Computed values

Crystal & Space group & Method & Calculated smallest valence-to-conduction band separation at the same k-point [eV] & Calculated density [g/cm3] \\
\hline
NaSrBiF6 & P3 & HSE06 hybrid DFT & 7.02 & 5.69 \\